Simulation summary

Crystal  Symmetry  Method  Result
Rh$_{9}$Y$_{3}$Si$_{2}$Sb$_{3}$  P$\bar{6}$2m  r²SCAN  unscreened plasma energy of the conduction electrons 3.62 eV; unscreened plasma energy (minimum over polarisation directions) 1.79 eV; position of the lowest plasmon resonance 18.36 eV; solar absorptance α$_{s}$ (opaque) 44 %; daylight transmission at 10 nm thickness 25 %; hyperbolic spectral bandwidth Δ(ħω) 0.00 eV
MgPt2Al2  Pmmn  r²SCAN  unscreened plasma energy of the conduction electrons 5.86 eV; unscreened plasma energy (minimum over polarisation directions) 5.19 eV; position of the lowest plasmon resonance 17.93 eV; plasmonic figure of merit −ε′/ε″ at 633 nm 1.1; solar absorptance α$_{s}$ (opaque) 29 %; daylight transmission at 10 nm thickness 40 %
Ga$_{4}$RuSc$_{5}$  P4/mmm  r²SCAN  unscreened plasma energy of the conduction electrons 3.31 eV; unscreened plasma energy (minimum over polarisation directions) 3.00 eV; position of the lowest plasmon resonance 14.11 eV; solar absorptance α$_{s}$ (opaque) 44 %; daylight transmission at 10 nm thickness 18 %; hyperbolic spectral bandwidth Δ(ħω) 0.00 eV
Ti$_{4}$AgS$_{8}$  C2/m  r²SCAN  unscreened plasma energy of the conduction electrons 2.20 eV; unscreened plasma energy (minimum over polarisation directions) 1.24 eV; position of the lowest plasmon resonance 0.63 eV; transparency window width above the plasmon energy 0.00 eV; solar absorptance α$_{s}$ (opaque) 65 %; daylight transmission at 10 nm thickness 41 %
CuPt$_{12}$Hf$_{3}$  P4/mmm  r²SCAN  unscreened plasma energy of the conduction electrons 3.36 eV; unscreened plasma energy (minimum over polarisation directions) 2.15 eV; solar absorptance α$_{s}$ (opaque) 43 %; daylight transmission at 10 nm thickness 13 %; hyperbolic spectral bandwidth Δ(ħω) 0.00 eV; average interband ε₂ between 800 and 2500 nm 29
Ba2AuS3  Immm  r2SCAN+rVV10  unscreened plasma energy of the conduction electrons 2.93 eV; unscreened plasma energy (minimum over polarisation directions) 0.28 eV; position of the lowest plasmon resonance 1.94 eV; interband absorption onset energy 1.77 eV; transparency window width above the plasmon energy 0.00 eV; solar absorptance α$_{s}$ (opaque) 69 %
Rh$_{2}$MoB$_{4}$  Immm  r²SCAN  unscreened plasma energy of the conduction electrons 4.51 eV; unscreened plasma energy (minimum over polarisation directions) 3.64 eV; position of the lowest plasmon resonance 22.96 eV; solar absorptance α$_{s}$ (opaque) 43 %; daylight transmission at 10 nm thickness 18 %; hyperbolic spectral bandwidth Δ(ħω) 0.00 eV
In$_{2}$Zn$_{4}$Zr$_{3}$  C2/m  r²SCAN  unscreened plasma energy of the conduction electrons 3.39 eV; unscreened plasma energy (minimum over polarisation directions) 2.64 eV; position of the lowest plasmon resonance 14.52 eV; solar absorptance α$_{s}$ (opaque) 50 %; daylight transmission at 10 nm thickness 29 %; hyperbolic spectral bandwidth Δ(ħω) 0.00 eV
Ga$_{4}$AuAg$_{3}$Ba$_{2}$  P$\bar{4}$m2  r²SCAN  unscreened plasma energy of the conduction electrons 4.34 eV; unscreened plasma energy (minimum over polarisation directions) 2.89 eV; position of the lowest plasmon resonance 10.59 eV; plasmonic figure of merit −ε′/ε″ at 633 nm 0.93; solar absorptance α$_{s}$ (opaque) 32 %; daylight transmission at 10 nm thickness 33 %
IrTaSi  P2$_{1}$/m  r²SCAN  unscreened plasma energy of the conduction electrons 1.99 eV; unscreened plasma energy (minimum over polarisation directions) 1.44 eV; position of the lowest plasmon resonance 23.38 eV; solar absorptance α$_{s}$ (opaque) 48 %; daylight transmission at 10 nm thickness 17 %; hyperbolic spectral bandwidth Δ(ħω) 0.00 eV
Sn$_{5}$Ni$_{2}$Sc$_{4}$  P2/m  r²SCAN  unscreened plasma energy of the conduction electrons 4.12 eV; unscreened plasma energy (minimum over polarisation directions) 3.32 eV; position of the lowest plasmon resonance 14.55 eV; plasmonic figure of merit −ε′/ε″ at 633 nm 0.19; solar absorptance α$_{s}$ (opaque) 38 %; daylight transmission at 10 nm thickness 21 %
CoVAs  F$\bar{4}$3m  r²SCAN  unscreened plasma energy of the conduction electrons 2.32 eV; position of the lowest plasmon resonance 18.34 eV; solar absorptance α$_{s}$ (opaque) 54 %; daylight transmission at 10 nm thickness 21 %; average interband ε₂ between 800 and 2500 nm 13
TcCeAsN  P4/nmm  r²SCAN  unscreened plasma energy of the conduction electrons 2.55 eV; unscreened plasma energy (minimum over polarisation directions) 0.51 eV; position of the lowest plasmon resonance 16.77 eV; solar absorptance α$_{s}$ (opaque) 54 %; daylight transmission at 10 nm thickness 30 %; hyperbolic spectral bandwidth Δ(ħω) 0.01 eV
MgNi3In2  Cmmm  r²SCAN  unscreened plasma energy of the conduction electrons 5.89 eV; unscreened plasma energy (minimum over polarisation directions) 5.58 eV; position of the lowest plasmon resonance 12.66 eV; plasmonic figure of merit −ε′/ε″ at 633 nm 0.17; solar absorptance α$_{s}$ (opaque) 41 %; daylight transmission at 10 nm thickness 42 %
Sr2NiPtAl4  Amm2  r²SCAN  unscreened plasma energy of the conduction electrons 3.94 eV; unscreened plasma energy (minimum over polarisation directions) 3.27 eV; position of the lowest plasmon resonance 13.04 eV; plasmonic figure of merit −ε′/ε″ at 633 nm 0.41; solar absorptance α$_{s}$ (opaque) 42 %; daylight transmission at 10 nm thickness 43 %
AlIn$_{2}$Mg$_{6}$  P$\bar{6}$2m  r²SCAN  unscreened plasma energy of the conduction electrons 6.29 eV; unscreened plasma energy (minimum over polarisation directions) 5.67 eV; position of the lowest plasmon resonance 11.75 eV; plasmonic figure of merit −ε′/ε″ at 633 nm 1.1; solar absorptance α$_{s}$ (opaque) 21 %; daylight transmission at 10 nm thickness 12 %
InNiCoTi  F$\bar{4}$3m  r²SCAN  unscreened plasma energy of the conduction electrons 3.00 eV; position of the lowest plasmon resonance 14.18 eV; solar absorptance α$_{s}$ (opaque) 49 %; daylight transmission at 10 nm thickness 28 %; average interband ε₂ between 800 and 2500 nm 17
Pd9InBi2  P4/mmm  r²SCAN  unscreened plasma energy of the conduction electrons 2.81 eV; unscreened plasma energy (minimum over polarisation directions) 2.24 eV; plasmonic figure of merit −ε′/ε″ at 633 nm 0.24; solar absorptance α$_{s}$ (opaque) 36 %; daylight transmission at 10 nm thickness 14 %; hyperbolic spectral bandwidth Δ(ħω) 0.00 eV
Cu$_{3}$SrP$_{2}$  C2/m  r²SCAN  unscreened plasma energy of the conduction electrons 2.82 eV; unscreened plasma energy (minimum over polarisation directions) 1.73 eV; position of the lowest plasmon resonance 15.56 eV; solar absorptance α$_{s}$ (opaque) 57 %; daylight transmission at 10 nm thickness 30 %; hyperbolic spectral bandwidth Δ(ħω) 0.00 eV
Ga$_{2}$Zn$_{2}$Au$_{2}$Y  R$\bar{3}$m  r²SCAN  unscreened plasma energy of the conduction electrons 5.61 eV; unscreened plasma energy (minimum over polarisation directions) 4.63 eV; position of the lowest plasmon resonance 12.96 eV; plasmonic figure of merit −ε′/ε″ at 633 nm 0.32; solar absorptance α$_{s}$ (opaque) 37 %; daylight transmission at 10 nm thickness 32 %
Sn$_{5}$AuP$_{4}$  I4/mmm  r²SCAN  unscreened plasma energy of the conduction electrons 6.86 eV; unscreened plasma energy (minimum over polarisation directions) 4.71 eV; position of the lowest plasmon resonance 15.92 eV; plasmonic figure of merit −ε′/ε″ at 633 nm 0.47; solar absorptance α$_{s}$ (opaque) 27 %; daylight transmission at 10 nm thickness 13 %
Sn$_{4}$ZnMg$_{3}$Sr$_{2}$  P$\bar{4}$m2  r²SCAN  unscreened plasma energy of the conduction electrons 4.41 eV; unscreened plasma energy (minimum over polarisation directions) 0.72 eV; position of the lowest plasmon resonance 11.70 eV; solar absorptance α$_{s}$ (opaque) 45 %; daylight transmission at 10 nm thickness 18 %; hyperbolic spectral bandwidth Δ(ħω) 0.86 eV
Zn$_{2}$PdMg$_{3}$  Cmmm  r²SCAN  unscreened plasma energy of the conduction electrons 7.20 eV; unscreened plasma energy (minimum over polarisation directions) 6.62 eV; position of the lowest plasmon resonance 12.04 eV; plasmonic figure of merit −ε′/ε″ at 633 nm 1.5; solar absorptance α$_{s}$ (opaque) 19 %; daylight transmission at 10 nm thickness 22 %
PtCoFe$_{2}$N  P4/mmm  r²SCAN  unscreened plasma energy of the conduction electrons 3.52 eV; unscreened plasma energy (minimum over polarisation directions) 3.36 eV; position of the lowest plasmon resonance 19.75 eV; solar absorptance α$_{s}$ (opaque) 45 %; daylight transmission at 10 nm thickness 23 %; hyperbolic spectral bandwidth Δ(ħω) 0.00 eV